DFT (r2SCAN) predicts that scandium zinc oxide (Sc3ZnO) in No. 221 (spin-orbit: if heavy) has a logarithmic mean energy of the phonons that couple in r2SCAN, with any correction for spin-orbit coupling of 26.8 meV and a product of λ and the phonons' mean square energy in r2SCAN, with any correction for spin-orbit coupling of 207 meV².
DFT (r2SCAN) gives zirconium niobium nitride (ZrNb3N3) in No. 221 (spin-orbit: if heavy) a logarithmic mean energy of the phonons that couple in r2SCAN, with any correction for spin-orbit coupling of 23.0 meV, a London penetration depth without defects in r2SCAN, with any correction for spin-orbit coupling of 44 nm, a coherence length without defects in r2SCAN, with any correction for spin-orbit coupling of 48 nm, a spread of the superconducting gap over the Fermi surface in r2SCAN, with any correction for spin-orbit coupling of 44 % and a product of λ and the phonons' mean square energy in r2SCAN, with any correction for spin-orbit coupling of 855 meV².